Ba in 30 nm of Al9Ga11In16N36 | HSE06 with charge correction | trap energy E_T − E_V 1.177 eV
barium defect in Al4Ga26In6N36 | HSE06 with charge correction, and PBE+U band edges corrected to HSE06 | trap energy E_T − E_V 1.141 eV
Li–O complex in 4-nm-thick Ga28In8N36 | VASP (HSE06 on PBE+U geometries) | trap energy E_T − E_V 0.7853 eV | log10 of the trap-assisted (SRH) recombination lifetime -5.94 s | log₁₀ IQE at 10 A/cm² 1.89 %
magnesium defect in GaN | VASP (PBE) | trap energy E_T − E_V 0.1372 eV | decimal logarithm of the coefficient of hole capture -5.72 cm³/s | temperature of the DLTS peak maximum 64.3 K | rate coefficient for radiative electron capture 3.72 10⁻¹³ cm³/s
Sr–S center in GaN | VASP (PBE+U) | trap energy E_T − E_V 0.9119 eV | emitted photon energy hν 1.94 eV | rate coefficient for radiative electron capture 0.636 10⁻¹³ cm³/s
carbon defect in Ga30In6N36 | VASP (PBE+U) | trap energy E_T − E_V 0.9546 eV | nonradiative hole capture barrier 0.394 eV | decimal logarithm of the coefficient of hole capture -9.00 cm³/s | rate coefficient for radiative electron capture 0.236 10⁻¹³ cm³/s
calcium defect in Al3Ga27In6N36 | VASP (PBE+U) | trap energy E_T − E_V 0.5689 eV | decimal logarithm of the coefficient of hole capture -6.09 cm³/s | temperature of the DLTS peak maximum 255 K | emitted photon energy hν 1.61 eV
Na–S center in Al32In4N36 | HSE06 with charge correction, and PBE+U band edges corrected to HSE06 | trap energy E_T − E_V 1.576 eV
Zn–As center in Ga30In6N36 | VASP (PBE+U) | trap energy E_T − E_V 0.7849 eV | decimal logarithm of the coefficient of hole capture -10.4 cm³/s | temperature of the DLTS peak maximum 443 K | rate coefficient for radiative electron capture 0.693 10⁻¹³ cm³/s
Ca in 10 nm of Ga19In17N36 | HSE06 with charge correction | trap energy E_T − E_V 0.5151 eV
C–Si center in Al18Ga18N36 | VASP (PBE+U) | trap energy E_T − E_V 0.5826 eV | decimal logarithm of the coefficient of hole capture -6.95 cm³/s | rate coefficient for radiative electron capture 2.55 10⁻¹³ cm³/s
Sr–O complex in 10-nm-thick Ga18In18N36 | VASP (HSE06 on PBE+U geometries) | trap energy E_T − E_V 0.4000 eV | nonradiative electron capture barrier 0.283 eV
Na–O complex in 25-nm-thick Al9Ga10In17N36 | VASP (HSE06 on PBE+U geometries) | trap energy E_T − E_V 1.091 eV | nonradiative electron capture barrier 0.112 eV | log10 of the trap-assisted (SRH) recombination lifetime -8.41 s
Li–O in 10 nm of Ga17In19N36 | VASP (HSE06 on PBE+U geometries) | trap energy E_T − E_V 0.7274 eV | log10 of the trap-assisted (SRH) recombination lifetime -9.42 s | log₁₀ IQE at 10 A/cm² -2.43 %
Na–O complex in 4-nm-thick Ga18In18N36 | VASP (PBE+U) | trap energy E_T − E_V 0.9177 eV | log10 of the trap-assisted (SRH) recombination lifetime -9.16 s | internal quantum efficiency under 1000 A/cm² injection 4.98 %
Sr–O center in GaN | VASP (HSE06 on PBE+U geometries) | trap energy E_T − E_V 0.6195 eV | decimal logarithm of the coefficient of hole capture -6.61 cm³/s | rate coefficient for radiative electron capture 1.12 10⁻¹³ cm³/s